Computed values

HSE06 hybrid DFT run on Co2Mg2Pb [P4/mbm, #127] (remark: doubtful: the cell isn't fully relaxed) finished: cell volume (10 atoms) = 188.5 Å³
DFT (PBEsol) run on SrSnO3 (strontium tin oxide) [C2/m, #12] finished: unit cell volume (Z = 4) = 297.3 Å³
PET-MAD-S 1.6 (machine-learned potential) run on Hf6S5Se [P-62m, #189] finished: volume of the conventional unit cell = 207.4 Å³, number of formula units Z = 1
DFT-LDA run on LiMgN [F-43m] finished: unit cell volume = 118.3 Å³, number of atoms in the cell = 12
PET-OMAD-S+D3(BJ) (machine-learned potential) run on C2PdRb2 [P-3m1, #164] finished: unit cell volume = 122.6 Å³, number of formula units Z = 1, volume per atom = 24.52 Å³
DFT (PBE) run on VOBr2 (vanadyl dibromide) [Imm2, #44] finished: cell volume (Z = 2) = 202.8 Å³
r2SCAN meta-GGA run on Ba3Mg2O9Pu [P-3m1, #164] finished: unit cell volume (15 atoms) = 213.3 Å³
DFT (PBEsol) run on Fe4GaGeNi2 [P-4m2, #115] finished: unit cell volume = 91.28 Å³, number of formula units Z = 1
DFT-LDA run on NbS6Ta5 [P-31m, #162] finished: cell volume = 176.1 Å³, number of formula units Z = 1
DFT (PBEsol) run on Cr8Nb [I4/mmm, #139] finished: unit cell volume = 213.7 Å³, number of formula units Z = 2
SevenNet-l3i5 (machine-learned potential) run on Al8Rh [I4/mmm, #139] finished: unit cell volume = 281.6 Å³, number of atoms in the cell = 18
DFT (PBEsol) run on LiO2Y [P21/c, #14] finished: cell volume V (16 atoms) = 172.8 Å³
r2SCAN meta-GGA run on Mo3AsP2 [P-6m2] finished: unit cell volume = 89.80 Å³, number of formula units Z = 1
r2SCAN meta-GGA run on B2Y3 [P21/m, #11] finished: unit-cell volume = 1616 Å³, number of atoms in the cell = 80, volume per atom = 20.20 Å³
DFT-LDA run on ZnGeTe [P3m1] finished: unit cell volume (Z = 1) = 62.98 Å³, volume per atom = 20.99 Å³
HSE06 hybrid DFT run on CdHgMgS3 [Imm2, #44] finished: cell volume (Z = 2) = 295.9 Å³
DFT (PBEsol) run on K2BaPb2Te4 [C2/m] finished: unit cell volume = 687.1 Å³, number of formula units Z = 2, volume per atom = 38.17 Å³
MACE-MPA-0 (machine-learned potential) run on Al4AuNi7 [Pm, #6] finished: volume of the unit cell = 146.2 Å³, number of atoms in the cell = 12
DFT (PBEsol) run on NiAl2 [Fm-3m] finished: unit-cell volume = 178.6 Å³, number of formula units Z = 4
DFT (PBEsol) run on rock-salt silver(I) chloride [Fm-3m, #225] finished: unit cell volume (Z = 4) = 161.8 Å³, volume per atom = 20.23 Å³
HSE06+D3 run on Al2SeSCl2 [Pm] finished: unit cell volume (6 atoms) = 151.8 Å³
PET-MAD-S 1.6 (machine-learned potential) run on Se4V5 [I4/m, #87] finished: unit cell volume (18 atoms) = 285.4 Å³, volume per atom = 15.86 Å³
MACE-MPA-0 (machine-learned potential) run on Mo3N4W [P-6m2, #187] finished: cell volume V (8 atoms) = 79.51 Å³
DFT (PBEsol) run on HfN3Ti2 [P-3m1, #164] finished: cell volume (6 atoms) = 60.20 Å³, volume per atom = 10.03 Å³